compound	space group	method	V/N [Å^3/atom]
ordered Na₀.₇₅Li₀.₂₅I	No. 221	DFT (PBE)	33
PbZn(BO₃)Br	No. 143	DFT (r2SCAN)	20